DFT results

* LaYS3 [Pnma], at 300 K: r2SCAN+rVV10 median heat-carrier MFP 8.7 nm, median group speed of heat-conducting phonon modes 2.0 km s⁻¹, τ_median of heat-conducting phonons 4.5 ps
* MgGa2SiAs4 [#121], temp. 600 K: r²SCAN median heat-carrier MFP 110 nm, median group speed of heat-conducting phonon modes 2.6 km s⁻¹, τ_median of heat-conducting phonons 41 ps
* MnZrSe4 [C2/m], at 600 K: r2SCAN+rVV10 median heat-carrier MFP 19 nm, median group speed of heat-conducting phonon modes 2.2 km s⁻¹, τ_median of heat-conducting phonons 8.2 ps
* ordered ZnSnAs1.5P0.5 [#5], temp. 300 K: r2SCAN+rVV10 median heat-carrier MFP 330 nm, median group speed of heat-conducting phonon modes 2.5 km s⁻¹, τ_median of heat-conducting phonons 130 ps
* Ba2SrIrO6 [#12], temp. 300 K: r²SCAN median heat-carrier MFP 2.6 nm, median group speed of heat-conducting phonon modes 2.0 km s⁻¹, τ_median of heat-conducting phonons 1.7 ps
* rock salt CaTe [#225], temp. 600 K: r2SCAN+rVV10 median heat-carrier MFP 22 nm, median group speed of heat-conducting phonon modes 2.1 km s⁻¹, τ_median of heat-conducting phonons 11 ps
* Ni2FeSbO6 [#146], temp. 600 K: r2SCAN+U median heat-carrier MFP 32 nm, median group speed of heat-conducting phonon modes 3.7 km s⁻¹, τ_median of heat-conducting phonons 7.1 ps
* huntite-type LaSc3(BO3)4, temp. 600 K: r²SCAN median heat-carrier MFP 1.7 nm, median group speed of heat-conducting phonon modes 2.5 km s⁻¹, τ_median of heat-conducting phonons 0.66 ps
* Sc6MoO12 [#148], temp. 300 K: r²SCAN median heat-carrier MFP 44 nm, median group speed of heat-conducting phonon modes 4.3 km s⁻¹, τ_median of heat-conducting phonons 7.6 ps
* PtSe [#131], temp. 600 K: r²SCAN median heat-carrier MFP 77 nm, median group speed of heat-conducting phonon modes 2.3 km s⁻¹, τ_median of heat-conducting phonons 30 ps
* CaGeO3 perovskite [Pnma], at 300 K: r²SCAN median heat-carrier MFP 32 nm, median group speed of heat-conducting phonon modes 4.1 km s⁻¹, τ_median of heat-conducting phonons 7.4 ps
* BaCrF5 [#19], temp. 600 K: r2SCAN+U median heat-carrier MFP 4.3 nm, median group speed of heat-conducting phonon modes 2.1 km s⁻¹, τ_median of heat-conducting phonons 2.0 ps
* Ba2CuUO6 [I4/m], at 300 K: r²SCAN median heat-carrier MFP 2.4 nm, median group speed of heat-conducting phonon modes 2.0 km s⁻¹, τ_median of heat-conducting phonons 1.8 ps
* MnAl2O4 spinel [#227], temp. 600 K: r2SCAN+U median heat-carrier MFP 20 nm, median group speed of heat-conducting phonon modes 4.1 km s⁻¹, τ_median of heat-conducting phonons 4.5 ps
* CsYbCoS3 [Cmcm], at 300 K: r2SCAN+rVV10 median heat-carrier MFP 17 nm, median group speed of heat-conducting phonon modes 1.5 km s⁻¹, τ_median of heat-conducting phonons 12 ps
* Al5As3S3 [#25], temp. 600 K: r²SCAN median heat-carrier MFP 90 nm, median group speed of heat-conducting phonon modes 2.9 km s⁻¹, τ_median of heat-conducting phonons 29 ps
* LiSrSbS3 [#14], temp. 300 K: r²SCAN median heat-carrier MFP 17 nm, median group speed of heat-conducting phonon modes 1.8 km s⁻¹, τ_median of heat-conducting phonons 9.2 ps
* ZrAuIn [F-43m], at 300 K: r²SCAN median heat-carrier MFP 73 nm, median group speed of heat-conducting phonon modes 2.2 km s⁻¹, τ_median of heat-conducting phonons 28 ps
* InSe [#12], temp. 600 K: r2SCAN+rVV10 median heat-carrier MFP 16 nm, median group speed of heat-conducting phonon modes 1.7 km s⁻¹, τ_median of heat-conducting phonons 9.2 ps
* AgMn2GeTe4 [#121], temp. 300 K: r2SCAN+rVV10 median heat-carrier MFP 26 nm, median group speed of heat-conducting phonon modes 1.3 km s⁻¹, τ_median of heat-conducting phonons 18 ps
* CuAlTeSe [Cc], at 300 K: r²SCAN median heat-carrier MFP 150 nm, median group speed of heat-conducting phonon modes 2.2 km s⁻¹, τ_median of heat-conducting phonons 59 ps
* Ba2Nb5O9 [#123], temp. 600 K: r²SCAN median heat-carrier MFP 10 nm, median group speed of heat-conducting phonon modes 3.1 km s⁻¹, τ_median of heat-conducting phonons 3.8 ps
* Ge2V2O7 [C2/c], at 600 K: r2SCAN+U median heat-carrier MFP 24 nm, median group speed of heat-conducting phonon modes 3.0 km s⁻¹, τ_median of heat-conducting phonons 8.4 ps
* PbTi2O5 [#59], temp. 300 K: r²SCAN median heat-carrier MFP 3.0 nm, median group speed of heat-conducting phonon modes 2.3 km s⁻¹, τ_median of heat-conducting phonons 1.3 ps